Calculated properties

Ir3Pt2Ni (C2/m) / DFT-HSE06 / unit cell volume: 166.2 Å³ / number of formula units Z: 2
ScPdSb (P63mc) / DFT-r2SCAN / unit cell volume (6 atoms): 122.5 Å³ / volume per atom: 20.42 Å³